{"formula": "Ni(BF4)F", "sg": "P-1", "xc": "r2SCAN+U+rVV10", "theoretical density [g cm⁻³]": 3.43, "formation energy with respect to competing phases [meV/atom]": -7}
{"formula": "SmZn₅", "sg": "P6/mmm, #191", "xc": "r2SCAN", "free-carrier plasma frequency [eV]": 4.78, "v_F,rms [×10⁵ m/s]": 6.94, "ρ_0λ product [×10⁻¹⁶ Ω m²]": 15.7, "plasma frequency along the direction where it is lowest [eV]": 4.53, "maximum Drude plasma frequency [eV]": 5.25, "best-axis ρλ [×10⁻¹⁶ Ω m²]": 13.8}